{"compound": "ZrAu₄", "space_group": "I4/m", "method": "DFT-HSE06", "density of states within about 0.2 eV of the Fermi level [states/eV per atom]": 0.263}
{"compound": "Cu₈Ge", "space_group": "I4/mmm", "method": "AM05", "density of states within about 0.2 eV of the Fermi level [states/eV per atom]": 0.263}
{"compound": "(010) SrCaAuAl surface", "space_group": "Amm2", "system": "thickness t = 8.7 Å", "method": "GAM", "density of states within about 0.2 eV of the Fermi level [states/eV per atom]": 0.788}
{"compound": "NiAgSn2", "space_group": "P21/m", "system": "on the lattice of NiCuSn2", "method": "DFT-r2SCAN", "density of states within about 0.2 eV of the Fermi level [states/eV per atom]": 0.341}
{"compound": "B19 MoIr", "space_group": "Pmma", "method": "optB88-vdW", "density of states within about 0.2 eV of the Fermi level [states/eV per atom]": 0.705, "mean Fermi velocity [10⁵ m/s]": 5.345}
{"compound": "Si4C", "space_group": "I41/amd", "method": "DFT-r2SCAN", "density of states within about 0.2 eV of the Fermi level [states/eV per atom]": 0.083}
{"compound": "NbRuIrCo", "space_group": "Pmmm", "system": "(001) in-plane biaxial strain of +0.8%", "method": "rMS-RPBEl", "density of states within about 0.2 eV of the Fermi level [states/eV per atom]": 0.762, "mean Fermi velocity [10⁵ m/s]": 4.206, "energy relative to the unstrained cell [meV/atom]": 2.485, "mean in-plane stress, positive in tension [GPa]": 3.739}
{"compound": "Mn4PAs3", "space_group": "Pm", "method": "DFT-HSE06", "density of states within about 0.2 eV of the Fermi level [states/eV per atom]": 0.409, "spin polarisation near the Fermi level [%]": -23.21, "largest spin moment on one atom [μB]": 3.196}
{"compound": "PdGeSe₄", "space_group": "P2/m", "system": "+3% equibiaxial strain in (100), other strain components zero", "method": "r2SCAN+D3(BJ)", "density of states within about 0.2 eV of the Fermi level [states/eV per atom]": 0.138, "energy relative to the unstrained cell [meV/atom]": 20.10, "mean in-plane stress, positive in tension [GPa]": 4.551}
{"compound": "Ti4RuAu", "space_group": "P4/mmm", "system": "+1.2% uniaxial strain along [001]", "method": "DFT-PBEsol", "density of states within about 0.2 eV of the Fermi level [states/eV per atom]": 0.605, "uniaxial stress, positive in tension [GPa]": 1.359}
{"compound": "HfPtGe", "space_group": "P63mc", "method": "rev-vdW-DF2", "density of states within about 0.2 eV of the Fermi level [states/eV per atom]": 0.256, "energy relative to the F-43m structure [meV/atom]": 100.9}
{"compound": "Mg₂La₂Pd", "space_group": "I4/mmm", "system": "keeping the Mg₂Sc₂Pd lattice", "method": "DFT-r2SCAN", "remark": "doubtful", "density of states within about 0.2 eV of the Fermi level [states/eV per atom]": 0.764}
{"compound": "In4N3Sb", "space_group": "Pm", "method": "DFT-HSE06", "density of states within about 0.2 eV of the Fermi level [states/eV per atom]": 0.095}
{"compound": "Mn₂Ag", "space_group": "I4/mmm", "method": "r2SCAN+rVV10", "remark": "not the ground state", "density of states within about 0.2 eV of the Fermi level [states/eV per atom]": 0.837, "mean Fermi velocity [10⁵ m/s]": 3.668, "spin polarisation near the Fermi level [%]": -61.14, "largest spin moment on one atom [μB]": 3.744}
{"compound": "HfZr₄In", "space_group": "Cmmm", "method": "rev-vdW-DF2", "density of states within about 0.2 eV of the Fermi level [states/eV per atom]": 1.132}
{"compound": "PdNi₂InSb", "space_group": "P3m1", "system": "(0001) in-plane biaxial strain of +2%", "method": "DFT-HSE06", "density of states within about 0.2 eV of the Fermi level [states/eV per atom]": 0.385, "energy relative to the unstrained cell [meV/atom]": 11.64, "mean in-plane stress, positive in tension [GPa]": 5.339}
{"compound": "TiNi₄Au", "space_group": "F4̄3m", "system": "external pressure of 7.5 GPa", "method": "optB88-vdW", "density of states within about 0.2 eV of the Fermi level [states/eV per atom]": 0.645}
{"compound": "WRuSi₂", "space_group": "P6̄m2", "method": "DFT-HSE06", "density of states within about 0.2 eV of the Fermi level [states/eV per atom]": 0.268, "mean Fermi velocity [10⁵ m/s]": 5.645}
{"compound": "ScInC", "space_group": "R3̄m", "method": "WC", "remark": "doubtful: the cells may differ in a second way, such as a distortion that only some of them made, so their differences needn't come from the stated change", "density of states within about 0.2 eV of the Fermi level [states/eV per atom]": 0.315}
{"compound": "CaYPt₂", "space_group": "P4/mmm", "method": "LDA+SOC", "density of states within about 0.2 eV of the Fermi level [states/eV per atom]": 0.453, "mean Fermi velocity [10⁵ m/s]": 6.366}
{"compound": "Ti2TaCu6", "space_group": "P6/mmm", "system": "(11-20) surface, 10.9 Å film", "method": "DFT-HSE06", "density of states within about 0.2 eV of the Fermi level [states/eV per atom]": 0.499}
{"compound": "Ni₇Ge", "space_group": "Fm3̄m", "method": "vdW-DF-C09", "density of states within about 0.2 eV of the Fermi level [states/eV per atom]": 1.353, "spin polarisation near the Fermi level [%]": -60.87, "largest spin moment on one atom [μB]": 0.518}
{"compound": "CsReCl₆", "space_group": "R3̄m", "method": "PBEsol+SOC", "density of states within about 0.2 eV of the Fermi level [states/eV per atom]": 0.611, "largest spin moment on one atom [μB]": 1.371, "largest orbital moment on one atom, in size [μB]": 0.277}
{"compound": "Ir2PdGa3", "space_group": "P4/mmm", "system": "(110) surface, 4.1 Å film", "method": "HISS", "density of states within about 0.2 eV of the Fermi level [states/eV per atom]": 0.603}
{"compound": "Au₃Cu", "space_group": "I4/mmm", "method": "BEEF-vdW", "density of states within about 0.2 eV of the Fermi level [states/eV per atom]": 0.292, "mean Fermi velocity [10⁵ m/s]": 11.55}
{"compound": "tetragonal MnRh₂Sb", "method": "DFT-r2SCAN", "density of states within about 0.2 eV of the Fermi level [states/eV per atom]": 0.332, "mean Fermi velocity [10⁵ m/s]": 6.578, "spin polarisation near the Fermi level [%]": 8.17, "shear modulus (Hill average) [GPa]": 75.26, "Young's modulus (Hill average) [GPa]": 198.5, "elastic constant C11 [GPa]": 253.9}
{"compound": "LaRhNiGa₂", "space_group": "I4̄m2", "system": "keeping the SrRhNiGa₂ lattice", "method": "DFT-PBEsol", "density of states within about 0.2 eV of the Fermi level [states/eV per atom]": 0.632, "Drude plasma energy (mean over directions) [eV]": 4.402, "Drude plasma energy (in the basal plane) [eV]": 3.439, "Drude plasma energy (along c) [eV]": 5.871, "resistivity times mean free path, ρλ (mean over directions) [10⁻¹⁶ Ω m²]": 12.60, "resistivity times mean free path, ρλ (in the basal plane) [10⁻¹⁶ Ω m²]": 18.38}
{"compound": "Ru3Ni", "space_group": "Imm2", "method": "DFT-r2SCAN", "density of states within about 0.2 eV of the Fermi level [states/eV per atom]": 1.014, "mean Fermi velocity [10⁵ m/s]": 3.553, "shear modulus (Hill average) [GPa]": 141.8, "Young's modulus (Hill average) [GPa]": 368.6, "Poisson's ratio (Hill average)": 0.299, "longitudinal speed of sound in a polycrystal [km/s]": 6.508}
{"compound": "AgSn₂Bi", "space_group": "P2₁/m", "method": "DFT-PBEsol", "density of states within about 0.2 eV of the Fermi level [states/eV per atom]": 0.459}
{"compound": "(110) Zr₅Mo surface", "space_group": "P4/mmm", "system": "thickness t = 7.0 Å", "method": "DFT-r2SCAN", "density of states within about 0.2 eV of the Fermi level [states/eV per atom]": 1.472}
{"compound": "(101) NbW₄Mo₅ surface", "space_group": "P4/mmm", "system": "thickness t = 9.3 Å", "method": "DFT-r2SCAN", "density of states within about 0.2 eV of the Fermi level [states/eV per atom]": 0.786}
{"compound": "Ni2AuAgPb4", "space_group": "P2/m", "system": "on the lattice of Ni2AuAgSn4", "method": "WC", "density of states within about 0.2 eV of the Fermi level [states/eV per atom]": 0.479}